DFT results

Compound & Symmetry & Functional & n_b(589 nm) & n at 589 nm along the indicatrix axis 24° from the crystallographic c axis & Principal refractive index at 589 nm (34° from a) \\
\hline
C11H10N2O2 & P21 & r2SCAN+rVV10 shifted to the HSE06 gap & 1.71 & 1.74 & 2.01 \\